Ag2CdSe3SnTe in Cm / r²SCAN / cell volume (16 atoms) 470.4 Å³
MgTiRhIn in F-43m / PET-OMat-S+D3(BJ) (machine-learned potential) / unit cell volume 259.8 Å³ / number of atoms in the cell 16
CdCsLiO2 in C2/m / MACE-MPA-0 (machine-learned potential) / cell volume 362.5 Å³ / number of formula units Z 4
La3Mg4 in I4/mmm / MACE-MPA-0 (machine-learned potential) / unit cell volume 417.0 Å³ / number of formula units Z 2 / volume per atom 29.79 Å³
CdTe5Zn4 in P3m1 / LDA / volume of the conventional unit cell 570.6 Å³ / number of formula units Z 2
LuYFe4 in F-43m / r²SCAN / cell volume V 387.1 Å³ / number of atoms in the cell 24
AlIn3S6 in Cm / PBEsol / unit cell volume 566.7 Å³ / number of atoms in the cell 20
Cd8Mg8OSe7Te8 in P1 / HSEsol / cell volume V 918.4 Å³ / number of atoms in the cell 32